trigonal Be1 S1 Se2 Zn2 (P3m1, #156) / DFT-r2SCAN / static relative permittivity 9
monoclinic Bi3 Cd1 I1 O5 (P2₁, #4) / r²SCAN+D4 / static relative permittivity 20